First-principles data

Calculations on a 2D sheet of SnPtS2Se2 (space group No. 12) (1 layer) with HSE06@PBE yield a theoretical Eg^dir of 1.775 eV.
With MACE-MPA-0+D3(BJ) (machine-learned potential), we obtain for a neutral S-on-Se antisite (site 4 of 7) in ordered MoS0.25Se1.75 (space group No. 6) (24-atom cell, from the pure elements) a defect formation energy of -0.40 eV.